DFT results

La2NSeF (C2/m) was studied in HSE06 hybrid DFT, where its calculated band gap equals 3.02 eV.

Gd2Ge2O7 (Fd-3m) (temperature: 300) was studied in HSE06 hybrid DFT, where its relative contribution of four-phonon processes to the scattering of heat-carrying modes at room temperature, from the Boltzmann transport equation with HSE06 equals 8.6 % and its MFP below which phonons contribute 50% of κ_lat at room temperature (HSE06, BTE) equals 53.8 nm.

Within DFT (PBEsol), the (010) surface of Ca3Zn (Pnma) (9.9 Å film) is found to have a vacuum work function of 2.68 eV.

Within ensemble Monte Carlo (on r²SCAN's valleys corrected by HSE06, with an input set by hand), Ga2TeSe2 (I4_1md) (bands: hse06, direction: fastest, kelvin: 300, field: 100, length: 50, mass: 0.25) (remark: with an input chosen by hand) is found to have a Monte Carlo electron mobility along the field of 200 cm2/V·s.

Within r²SCAN+rVV10, CsPbNbS4 (P2_1/m) is found to have an electron DOS mass m_de of 4.8 mₑ, a CB effective density of states at room temperature of 2.7e+20 cm⁻³, a ΔE to next CB of 0.00 eV, a hole effective mass m_h* of 1.3 mₑ, a valence band DOS mass of 2.1 mₑ and an effective density of states in the valence band at room temperature of 7.4e+19 cm⁻³.

Within r2SCAN meta-GGA, LaFePdSb2 (P4/nmm) is found to have a formation energy from the elements of -0.59 eV per atom.

The neutral Al_Ca defect (13-fold site) in Ca3Ga4Al2 (C2/m) (27-atom supercell, referenced to the pure elements) was studied in r2SCAN meta-GGA, where its ΔE_f equals 2.10 eV.

ScZrW4 (F-43m) (-2.25% biaxial strain in the (111) plane) was studied in PET-OMAD-S (machine-learned potential), where its average volume per atom equals 17.6 Å³ per atom.